DFT results

| Compound | Symmetry | Method | Result |
|---|---|---|---|
| In$_2$GaAl$_3$P$_5$N | P31m | SevenNet-0 (machine-learned potential) | unit cell volume (12 atoms) 244.5 Å³; volume per atom 20.38 Å³ |
| monoclinic lithium metaborate | - | DFT (r2SCAN) | cell volume (Z = 4) 148.3 Å³ |
| RuGaAl | P4/nmm | DFT (r2SCAN) | volume of the unit cell (6 atoms) 83.04 Å³ |
| Zr$_2$CBr$_2$ | R-3m | rev-vdW-DF2 | volume of the conventional unit cell (hexagonal axes) 300.5 Å³; number of atoms in the cell 15 |
| Lu$_3$NbO$_7$ | C222$_1$ | DFT (r2SCAN) | cell volume 560.6 Å³; number of atoms in the cell 44 |
| CsSnCl$_3$ (cesium trichlorostannate) | R3m | r2SCAN+rVV10 | volume of the conventional unit cell (hexagonal axes, 15 atoms) 509.9 Å³; volume per atom 33.99 Å³ |
| SiGe | I-4m2 | PET-OMAD-S (machine-learned potential) | cell volume V (4 atoms) 66.52 Å³ |
| KNO$_2$ (potassium nitrite) | Amm2 | PBEsol+D3 | unit cell volume (Z = 2) 121.8 Å³; volume per atom 15.22 Å³ |
| Ta2ZrN3 | P-62c | DFT (PBEsol) | unit cell volume 141.2 Å³; number of atoms in the cell 12 |
| CaGa$_4$O$_7$ | C2/c | GFN1-xTB (tight binding) | unit cell volume (Z = 4) 636.3 Å³ |
| CoAgAl | I4mm | PET-OMAD-S (machine-learned potential) | unit cell volume (Z = 2) 80.12 Å³ |
| TaC | P63/mmc | DFT (PBE) | cell volume V 52.67 Å³; number of formula units Z 2 |
| Zn$_2$Sn$_2$Se$_3$Te | P4mm | DFT (r2SCAN) | cell volume 198.1 Å³; number of atoms in the cell 8 |
| W4Mo4CoNi | P1 | DFT (PBEsol) | cell volume 146.7 Å³; number of atoms in the cell 10; volume per atom 14.67 Å³ |
| NbWMo2 | Fm-3m | SevenNet-0 (machine-learned potential) | unit cell volume (Z = 4) 263.9 Å³ |
| AlPaBr$_6$Cl$_2$ | Pm | DFT (r2SCAN) | cell volume (10 atoms) 357.0 Å³ |